Calculated properties

We ran r²SCAN+rVV10 on HfSe2S in P2_1/m and found that its net magnetic moment per f.u. is 0.00 μ_B.
When the potassium uranium titanium telluride K2U2TiTe6 in C2/m is calculated with r²SCAN+rVV10, the net magnetic moment per f.u. is 6.00 μ_B.
When the silver nickel fluoride AgNiF3 in Cmcm is calculated with r2SCAN, the net magnetic moment per f.u. is 0.00 μ_B.
We ran PBE on CrSe2O6 in P2_1/c and found that its net magnetic moment per f.u. is 2.00 μ_B.
We ran r²SCAN+rVV10 on BaGe2S5 in C2 and found that its net magnetic moment per f.u. is 0.00 μ_B.
When the magnesium boride Mg5B14 in P6/mmm is calculated with PBE, the net magnetic moment per f.u. is 0.00 μ_B.
We ran r2SCAN on Ba2Nb15O32 in R-3 and found that its net magnetic moment per f.u. is 0.95 μ_B.
We ran LDA (VWN) on Cu3Au-type MnPt3 and found that its net magnetic moment per f.u. is 4.18 μ_B.
When the samarium hydride SmH3 in I4/mmm is calculated with r2SCAN (remark: 4f moments left out), the net magnetic moment per f.u. is 0.00 μ_B.
We ran r2SCAN on the silver iridium oxide AgIr3O8 in P2 and found that its net magnetic moment per f.u. is 0.00 μ_B.
When the lanthanum yttrium manganese oxide La3YMn2O8 in P4mm is calculated with r2SCAN, the net magnetic moment per f.u. is 0.00 μ_B.
We ran r2SCAN on NaTc3P2 in C2/m and found that its net magnetic moment per f.u. is 0.00 μ_B.
When the vanadium tin platinum sulfide VSn2PtS8 in Cm is calculated with r²SCAN+D3(BJ) (remark: another spin order may be lower), the net magnetic moment per f.u. is 1.00 μ_B.
We ran r2SCAN on AgSbS2 in P21/c and found that its net magnetic moment per f.u. is 0.00 μ_B.
We ran r²SCAN+rVV10 on Na2SnTe2S in Cmc2_1 and found that its net magnetic moment per f.u. is 0.00 μ_B.
When the vanadium cobalt phosphide VCoP2 in Pmc2_1 is calculated with r2SCAN, the net magnetic moment per f.u. is 0.00 μ_B.